Calculated properties

formula	space group	case	method	result
Al2PdRu	No. 51	(001) face	BEEF-vdW, on RPBE's structures	BEEF-vdW hydrogen adsorption energy E_ads -0.10 eV; adsorption energy ΔE_ads of CO calculated with the BEEF-vdW functional -0.86 eV; BEEF-vdW adsorption energy of H relative to that of CO 0.77 eV
C54-Si2Ti	-	(111) face	BEEF-vdW, on RPBE's structures	BEEF-vdW hydrogen adsorption energy E_ads -0.14 eV; adsorption energy ΔE_ads of CO calculated with the BEEF-vdW functional -1.05 eV; BEEF-vdW adsorption energy of H relative to that of CO 0.92 eV
Hf2MgN3	No. 164	(10-12) face, slab: large	BEEF-vdW, on RPBE's structures	BEEF-vdW hydrogen adsorption energy E_ads -0.40 eV
CHfN2Ti2	No. 164	(01-12) face, slab: large	BEEF-vdW, on RPBE's structures	BEEF-vdW hydrogen adsorption energy E_ads -0.13 eV